* Sr$_{2}$AgIn$_{3}$Sn$_{4}$ (No. 115): r²SCAN calculated band gap 0.00 eV
* Si$_{4}$Ge$_{3}$Sn (No. 35): LAK calculated band gap 0.63 eV